First-principles data

LaLuGeI2, two-dimensional structure, two layers, parallel, I over Lu | PBE+D3(BJ) | bilayer binding energy: 0.248 J/m2
MoSeTe, two-dimensional structure, two layers, turned 180°, Se over Mo | PBE+D3(BJ) | bilayer binding energy: 0.573 J/m2
AsSbSe2Te, two-dimensional structure, two layers, turned 180°, Se over Te | SevenNet-0+D3(BJ) (machine-learned potential) | bilayer binding energy: 0.469 J/m2
SbNbC2, two-dimensional structure, two layers, parallel, Sb over Nb | LDA | bilayer binding energy: 0.604 J/m2
SnZnSe2, sheet, two layers, parallel, Se over Zn | PBE+D3(BJ) | bilayer binding energy: 0.315 J/m2
SnSSe, two-dimensional structure, two layers, parallel, Se over Sn | rev-vdW-DF2 | bilayer binding energy: 0.240 J/m2
PbSe, two-dimensional structure, two layers, parallel, Pb over Se | rev-vdW-DF2 | bilayer binding energy: 0.164 J/m2
HfSTe, two-dimensional structure, two layers, parallel, S over Hf | PBE+D3(BJ) | bilayer binding energy: 0.428 J/m2